{"compound": "La3BiTe2", "space_group": "No. 71", "method": "r²SCAN+rVV10", "bulk modulus [GPa]": 58}
{"compound": "In3YSb2Te6", "space_group": "Cm", "method": "GGA-PBEsol", "bulk modulus [GPa]": 33}
{"compound": "RhCo2Al4", "space_group": "R-3m", "method": "PET-OMat-S (machine-learned potential)", "bulk modulus [GPa]": 143}
{"compound": "La2ZrZn", "space_group": "P4mm", "method": "r²SCAN", "bulk modulus [GPa]": 34}
{"compound": "Na2PbNiO4", "space_group": "No. 24", "method": "r²SCAN+U", "bulk modulus [GPa]": 111}
{"compound": "AlTi4S8", "space_group": "F-43m", "method": "r²SCAN", "bulk modulus [GPa]": 71}
{"compound": "Hg3S2Se", "space_group": "No. 160", "method": "Stillinger-Weber (force field)", "bulk modulus [GPa]": 62}
{"compound": "sodium cobalt phosphate", "space_group": "No. 14", "method": "r²SCAN+U", "bulk modulus [GPa]": 50}
{"compound": "Sc3IrAl3Ge2", "space_group": "No. 189", "method": "r²SCAN", "bulk modulus [GPa]": 115}
{"compound": "InAl3P3Bi", "space_group": "P3m1", "method": "GGA-PBEsol", "bulk modulus [GPa]": 66}
{"compound": "manganese metasilicate clinopyroxene", "method": "r²SCAN+U, Reuss's bound at 300 K", "bulk modulus [GPa]": 66, "measured": "bulk modulus 102 GPa (clinopyroxene P21/c)"}
{"compound": "WCo2Rh", "space_group": "No. 63", "method": "r²SCAN", "bulk modulus [GPa]": 263}
{"compound": "MgIn2GeN4", "space_group": "I-42m", "method": "r²SCAN", "bulk modulus [GPa]": 149}
{"compound": "ScOF", "space_group": "C2/m", "method": "r²SCAN+rVV10", "bulk modulus [GPa]": 84}
{"compound": "aluminum monotelluride", "space_group": "No. 12", "method": "r²SCAN+rVV10", "bulk modulus [GPa]": 22}
{"compound": "Ti2Rh", "space_group": "No. 63", "method": "r²SCAN", "bulk modulus [GPa]": 168}